Calculated properties

Zn$_{4}$Si$_{3}$GeN$_{8}$ (P1), pressurized to 3 GPa | r²SCAN | calculated bandgap energy 3.67 eV
Ag4ZrS4 (I-42m) | r²SCAN | effective mass of electrons 0.49 mₑ
Th3Sb4(110) (I-43d) on Rb2PtCl6(110) (Fm-3m) | r2SCAN+rVV10 | W$_{sep}$ 1.02 J m-2 | minimum interfacial distance 2.73 Å | interface dipole (ID) -1.17 eV
LaSb$_{5}$O$_{12}$ (R$\bar{3}$m), V$_{\mathrm{Sb}}$ defect, on the 6c site with fractional coordinates (0, 0, 0.35) | r2SCAN with HSE06 band edges | zero-phonon line for electron capture in charge state 0 2.27 eV | reorganisation energy λ for electron capture by a centre of charge 0 1.13 eV | average phonon energy for electron capture in charge state 0 84 meV | classical NMP barrier (e⁻ capture, initial charge state 0) 0.29 eV | emission peak energy for radiative electron capture in charge state 0 1.14 eV | emission linewidth at room temperature for electron capture by the 0 charge state 0.76 eV
Cd$_{7}$ZnTe$_{8}$ (F$\bar{4}$3m), Zn 2p3/2 | HSE | core-level-to-VBM binding energy difference 1018.67 eV
CuP2Se (Pbca) | r2SCAN+rVV10 shifted to the HSE06 gap | calculated optical absorption onset relative to E$_{g}$ 0.22 eV | direct optical absorption onset E$_{onset}$ at 10 μm⁻¹ 2.05 eV | linear absorption coefficient (direct transitions, 589 nm) 14 per μm | ideal PCE at 0.5 μm absorber thickness (direct transitions only) 25.8 %
Al$_{2}$(SeO$_{3}$)$_{3}$ (P6$_{3}$/m), absolute temperature 600 K | r²SCAN | median mean free path (MFP) of heat-conducting phonons 19 nm | median heat-carrier speed 2.9 km/s | median phonon lifetime (heat-carrying modes) 5.6 ps
Ca$_{6}$Pd$_{2}$Sn (Immm) | r²SCAN | resistivity × MFP, worst axis 64.4 ×10⁻¹⁶ Ω m²